Simulation summary

At the GGA-PBEsol level, ScCdInO4 (scandium cadmium indium oxide) in R3m shows a conventional cell volume (hexagonal axes) of 288.0 Å³ and a number of atoms in the cell of 21. According to GGA-PBEsol, Ni2AuAgSb4 (nickel gold silver antimonide) in P2/m has a conventional cell volume (8 atoms) of 159.5 Å³. According to GGA-PBEsol, pyrite-type PtSb2 in Pa-3 has a conventional cell volume of 270.0 Å³ and a number of atoms in the cell of 12. According to BEEF-vdW, Pb2AlNbO6 (lead aluminum niobium oxide) in P4/mmm has a conventional cell volume (10 atoms) of 126.4 Å³. At the GGA-PBEsol level, PbB2GeO6 in R-3 shows a conventional cell volume (hexagonal axes, Z = 3) of 330.7 Å³. At the B3LYP level, NaInTe2O6 in Pbca shows a conventional cell volume of 1270 Å³ and a number of atoms in the cell of 80. At the PET-OMat-S (machine-learned potential) level, Al2GaNiPd2Hf3 in Amm2 shows a conventional cell volume of 303.3 Å³ and a number of atoms in the cell of 18. At the GGA-PBE level, Sc2Rh5GaB2 (scandium rhodium gallium boride) in P4/mbm shows a conventional cell volume of 267.2 Å³ and a number of formula units Z of 2.